Calculated properties

1. V6Ru5Pt in Cmmm: r²SCAN V–Ru nearest-neighbor distance 2.57 Å, V–Pt nearest-neighbor distance 2.64 Å